Q: What does GGA-PBEsol give for BaHfO2 in R3m?
A: The cell volume (hexagonal axes, 12 atoms) is 235.6 Å³.

Q: What does GGA-PBE give for Nb2TiC in No. 194?
A: The cell volume is 121.1 Å³, the number of formula units Z is 2 and the volume per atom is 15.13 Å³.

Q: What does GGA-PBE give for Ga2LuAlO6 in No. 146?
A: The cell volume (hexagonal axes, 30 atoms) is 316.3 Å³ and the volume per atom is 10.54 Å³.

Q: What does r²SCAN give for Ti2Rh in I4/mcm?
A: The cell volume (Z = 4) is 199.1 Å³.

Q: What does r2SCAN+rVV10 give for DySb3S6 in P21/m?
A: The cell volume (Z = 2) is 486.6 Å³ and the volume per atom is 24.33 Å³.

Q: What does rVV10 give for CuAl2-type Ta2Ni in I4/mcm?
A: The cell volume (Z = 4) is 192.6 Å³.

Task: estimate the GGA-PBEsol result for In6AlP6Sb in No. 160.
Answer: cell volume (hexagonal axes, 42 atoms) 1085 Å³

Task: estimate the HSE result for Na3LiHf2S6 in C2/m.
Answer: cell volume 484.3 Å³ and number of formula units Z 2

Task: estimate the GGA-PBEsol result for SnGe4SeTe4 in R3m.
Answer: cell volume (hexagonal axes) 788.6 Å³ and number of formula units Z 3

Task: estimate the PBE+D3(BJ) result for Ga4S3Se3 in No. 10.
Answer: cell volume 204.5 Å³, number of formula units Z 1 and volume per atom 20.45 Å³

Task: estimate the r²SCAN result for Hf14ZrTcO32 in No. 1.
Answer: cell volume 553.4 Å³, number of formula units Z 1 and volume per atom 11.53 Å³

Task: estimate the SevenNet-0 (machine-learned potential) result for Nb4CN3 in No. 65.
Answer: cell volume (Z = 2) 178.9 Å³

Task: estimate the r²SCAN result for zinc-blende SrO in F-43m.
Answer: cell volume 175.4 Å³ and number of atoms in the cell 8

Q: What does Stillinger-Weber (force field) give for Zn5S3Se2 in No. 160?
A: The cell volume (hexagonal axes) is 630.5 Å³ and the number of formula units Z is 3.

Task: estimate the GGA-PBEsol result for NbCu4 in No. 166.
Answer: cell volume (hexagonal axes, 15 atoms) 192.6 Å³

Task: estimate the HSE result for MgCu2SiSe4 in No. 121.
Answer: cell volume (16 atoms) 355.1 Å³ and volume per atom 22.20 Å³